First-principles data

Formula & Symmetry & Theory & Total spin moment per formula unit [μB] \\
\hline
monoclinic Mg$_3$HfSn$_4$I$_{18}$ (magnesium hafnium tin iodide) & No. 5 & HSE & 0.00 \\
monoclinic AlBNa$_2$S$_4$ & No. 5 & r2SCAN+rVV10 & 0.00 \\
orthorhombic CCaFe$_2$Si & No. 63 & r²SCAN & 0.00 \\